DFT results

Crystal & Symmetry & Method & Result \\
\hline
Cd$_3$HgS$_3$Te & R3m & DFT-PBEsol & unit cell volume (hexagonal axes) 647.6 Å³; number of formula units Z 3 \\
RuFeMn$_2$ & I4/mmm & DFT-r2SCAN & unit cell volume (8 atoms) 104.2 Å³; volume per atom 13.03 Å³ \\
TlBrO$_4$ & Pnma & DFT-r2SCAN & volume of the unit cell (24 atoms) 427.2 Å³ \\
Al$_8$Pd$_2$NiCoFe$_4$ & P4/mmm & r2SCAN+rVV10 & unit-cell volume (16 atoms) 199.4 Å³ \\
claudetite (arsenic trioxide) & - & r2SCAN+D3 & unit cell volume 309.8 Å³; number of formula units Z 4 \\
GaSr$_3$ & P4/mmm & DFT (LDA) & volume of the conventional unit cell 146.3 Å³; number of formula units Z 1; volume per atom 36.59 Å³ \\
cobaltite (cobalt sulfarsenide) & - & DFT-r2SCAN & unit-cell volume (Z = 4) 171.8 Å³; volume per atom 14.32 Å³ \\
disilicon carbide & Fd$\bar{3}$m & PET-OMAD-S (machine-learned potential) & unit cell volume (Z = 16) 527.2 Å³ \\
cubic cadmium fluoride & - & OFR2 & unit cell volume 154.7 Å³; number of formula units Z 4 \\
Cs$_3$H$_2$F & I4/mmm & PET-MAD-S 1.6 (machine-learned potential) & cell volume V 360.3 Å³; number of atoms in the cell 12; volume per atom 30.03 Å³ \\
NaNGeO & R3m & MACE-MPA-0 (machine-learned potential) & cell volume (hexagonal axes) 247.1 Å³; number of atoms in the cell 12 \\
InLuLiCa & F$\bar{4}$3m & HSE12s+SOC & unit cell volume 424.7 Å³; number of atoms in the cell 16 \\
SnAlIrCd & Cmc2$_1$ & SOGGA & unit cell volume (Z = 4) 296.0 Å³; volume per atom 18.50 Å³ \\
Cd$_4$TeSe$_3$ & Pmm2 & r2SCAN+rVV10 & cell volume V 238.9 Å³; number of formula units Z 1 \\
AuAgO & P4/mmm & revPBE & unit cell volume 51.39 Å³; number of atoms in the cell 3 \\
Si$_2$O$_3$CN$_2$ & R32 & r2SCAN+rVV10 & unit cell volume (hexagonal axes) 438.7 Å³; number of formula units Z 3 \\